With r2SCAN+rVV10, we obtain for PbRb2GeI6 [Fm-3m, #225] a mean electron effective mass of 0.18 m_e. Calculations on Ca3La3As2PS3 [Cm] with LAK (remark: doubtful) yield a mean electron effective mass of 0.38 m_e. With r²SCAN, we obtain for MoCaBa2O6 [C2/m, #12] a mean electron effective mass of 0.98 m_e. Calculations on C7H6ClNO2 [P-1, #2] (at 4.5 GPa) with r2SCAN+D3(BJ) yield a mean electron effective mass of 4.06 m_e. Calculations on PaNiCd2O6 [C2/m, #12] with r2SCAN+U yield a mean electron effective mass of 2.00 m_e. With r²SCAN, we obtain for RbAg2AuSe2 [C2/m] a mean electron effective mass of 0.38 m_e. Calculations on C10H12N4O5Se [P1, #1] with r2SCAN+D3(BJ) (remark: doubtful: two programs disagree under rVV10) yield a mean electron effective mass of 5.56 m_e. Calculations on CdTa(BF4)F6 [P21/c] with r²SCAN yield a mean electron effective mass of 34.00 m_e. With r2SCAN+U, we obtain for La2ZnNiO6 [C2/m] a mean electron effective mass of 0.93 m_e. Calculations on ordered KTa0.5Nb0.5O3 [R3m, #160] (2 + 2 superlattice) with r²SCAN yield a mean electron effective mass of 0.58 m_e. With GGA-PBEsol, we obtain for SnCa2Te3 [P-3m1, #164] a mean electron effective mass of 0.41 m_e. With GGA-PBEsol, we obtain for CsSbTe2 [R3m, #160] a mean electron effective mass of 0.14 m_e. With vdW-DF2, we obtain for ordered AlSeBr0.25Cl0.25I0.5 [P1, #1] (remark: doubtful) a mean electron effective mass of 0.42 m_e. Calculations on HgRb2Cs2Sb2 [R-3m, #166] (+2% biaxial strain in the (0001) plane) with GGA-PBEsol yield a mean electron effective mass of 0.26 m_e. With r2SCAN+rVV10, we obtain for ZnK4P2 [R-3m, #166] a mean electron effective mass of 0.30 m_e. Calculations on C17H17NO3 [P2_1/m, #11] with r2SCAN+rVV10 yield a mean electron effective mass of 9.60 m_e.